First-principles data

- Ba2CaTe3 (P-3m1): r2SCAN+rVV10 shear modulus 20.4 GPa, Young's modulus 51.2 GPa, Poisson ratio 0.26, density 4.92 g/cm³, hydrostatic bulk modulus 35.1 GPa, universal anisotropy index 1.2
- LaRh (P63/mmc): r2SCAN shear modulus 25.8 GPa, Young's modulus 70.2 GPa, Poisson ratio 0.36, density 8.11 g/cm³, hydrostatic bulk modulus 84.8 GPa, universal anisotropy index 0.03
- LiZnInAsP (Pmm2): r2SCAN shear modulus 39 GPa, Young's modulus 98 GPa
- Ho3Pd4Ge4 (Immm): r2SCAN shear modulus 65.1 GPa, Young's modulus 167 GPa, Poisson ratio 0.28, density 9.94 g/cm³, hydrostatic bulk modulus 125 GPa, universal anisotropy index 0.05
- alpha-LiFePO4: r2SCAN+rVV10 shear modulus 52 GPa, Young's modulus 134 GPa
- Nb2CuSi2 (C2/m): r2SCAN shear modulus 100 GPa, Young's modulus 258 GPa, Poisson ratio 0.28, density 7.00 g/cm³, hydrostatic bulk modulus 197 GPa, universal anisotropy index 0.21
- V12CuGe3 (Pmmm): r2SCAN shear modulus 79.6 GPa, Young's modulus 206 GPa, Poisson ratio 0.29, density 6.96 g/cm³, hydrostatic bulk modulus 164 GPa, universal anisotropy index 0.17
- NaCuZr2F11 (P-1): r2SCAN+U shear modulus 27 GPa, Young's modulus 65 GPa